Computed values

compound & symmetry & system & functional & result \\
\hline
KCrVBr₆ & P-31c, trigonal & - & r2SCAN+U+rVV10 & main component V_zz of the EFG tensor at Br -21.6 ×10²¹ V/m²; asymmetry parameter of the electric field gradient at Br 0.95; absolute value of eQV_zz/h at the bromine nucleus 161 MHz; highest pure quadrupole resonance frequency of bromine 91.8 MHz \\
Ti₃MoRuCo & P4mm, tetragonal & Fe substituting for Mo (Fe_Mo), sublattice concentration 1/4 & DFT (r2SCAN) & density of electronic states g(E) within roughly 0.4 eV on either side of the Fermi level 0.643 states/eV per atom \\